{"compound": "orthorhombic antimony triselenide", "space_group": "Pnma", "method": "SevenNet-0+D3(BJ) (machine-learned potential)", "cell volume V [Å³]": 521.3, "number of atoms in the cell": 20}
{"compound": "intermetallic ScTiCo₆", "space_group": "Fm3̄m", "method": "r²SCAN", "unit cell volume (Z = 4) [Å³]": 389.4}
{"compound": "SmF₃ (samarium(III) fluoride)", "space_group": "Pnma", "method": "r²SCAN", "conventional cell volume (16 atoms) [Å³]": 205.1}
{"compound": "CaSnSeO₆", "space_group": "P312", "method": "r²SCAN", "unit cell volume [Å³]": 113.5, "number of formula units Z": 1, "volume per atom [Å³]": 12.61}
{"compound": "TiMn3Au8", "space_group": "Immm", "method": "GGA-PBEsol", "remark": "doubtful: it relaxed to a cell whose proportions differ from the given one's by over 8%", "unit cell volume [Å³]": 388.4, "number of atoms in the cell": 24}
{"compound": "Ba₃Lu₄O₉ (barium lutetium oxide)", "space_group": "R3", "method": "r²SCAN", "volume of the conventional unit cell (hexagonal axes) [Å³]": 775.0, "number of atoms in the cell": 48}
{"compound": "ZrPd5Ga", "space_group": "P4/mmm", "method": "HSE", "unit cell volume [Å³]": 112.5, "number of atoms in the cell": 7}
{"compound": "intermetallic Sc₅CoNi₂In₂", "space_group": "P4/mbm", "method": "r²SCAN", "volume of the conventional unit cell (Z = 2) [Å³]": 373.8}